| Compound | Symmetry | System | Theory | Remark | Result |
|---|---|---|---|---|---|
| EuZn11 | No. 141 | - | r2SCAN | - | Bader partial charge averaged over Eu sites 1.30 e; Bader partial charge averaged over Zn sites -0.12 e |
| CaAg2 | No. 74 | - | r2SCAN | - | Ca RMS displacement per axis at 0 K 0.057 Å; Ag RMS displacement per axis at 0 K 0.046 Å |
| TaW3Ru2 | No. 65 | - | PBEsol | - | ΔE_f 0.06 eV/atom |
| BiGaTe | No. 6 | - | r2SCAN+rVV10 | - | elastic tensor component C44 7.3 GPa; elastic tensor component C55 4.7 GPa; elastic tensor component C66 21.1 GPa; elastic tensor component C15 1.9 GPa; elastic tensor component C25 -2.6 GPa; elastic tensor component C35 -0.7 GPa |
| ErInTe2 | R-3m | - | r2SCAN | - | density 6.66 g/cm3; energy relative to competing phases 25 meV/atom |
| Ta2Ge | No. 62 | point defect O_{i} | r2SCAN | - | binding energy for single-O insertion 2.05 eV; ΔV on adding one O atom 7.7 Å³; change in total magnetic moment of the cell on adding one O atom 0.00 μB |
| RbCa2PuCl8 | No. 10 | - | r2SCAN+rVV10 shifted to the HSE06 gap | - | principal refractive index at 589 nm (axis inclined 23° to c) 1.61; refractive index along the b axis at 589 nm 1.64; n(589 nm) at 23° from the a axis 1.64 |
| cassiterite (SnO2) | - | point defect Sn_{i} | r2SCAN with HSE06 band edges | further charges may be stable | (+/0) thermodynamic transition level below the conduction band edge 0.03 eV |
| PbAl2O4 | No. 40 | - | a fit to the RPA's screening (on r2SCAN's bands) | - | inverse screening length 1.29 Å⁻¹ |
| rhombohedral BiI3 | No. 148 | point defect Li_{i}, in equilibrium with the host's decomposition products | r2SCAN+rVV10 with HSE06 band edges | further charges may be stable | formation energy ΔE_f with the Fermi level at the center of the bandgap -0.07 eV |
| La2O3 | P-3m1 | Pt migration by the interstitial mechanism, hexagonal, charge +2 | HSE06 | - | energy barrier for migration within the (0 0 1) plane 2.00 eV |
| alpha-GaPO4 | - | point defect Mg_{Ga} | DD-RSH-CAM | further charges may be stable | (0/−) thermodynamic transition level above the valence band edge 3.11 eV; (0/−) thermodynamic transition level below the conduction band edge 6.42 eV |
| Hf2Sb3Te | No. 58 | - | r2SCAN+rVV10 | - | bulk modulus K 89 GPa |
| CeAsP4 | No. 11 | - | r2SCAN | - | calculated energy band gap 0.08 eV |
| Ta8Ru | No. 139 | - | Eliashberg theory (on r2SCAN's linear response, with PBEsol's spin-orbit correction) | - | ξ_clean 106.2 nm; product λ⟨ω²⟩ of EPC constant and mean square phonon frequency in r2SCAN, with any SOC correction 161 meV²; α²F-weighted log-average phonon energy from r2SCAN, including any correction for SOC 13.4 meV |
| Ti4VFe5 | No. 123 | - | r2SCAN | doubtful | net magnetization 0.27 μB/atom |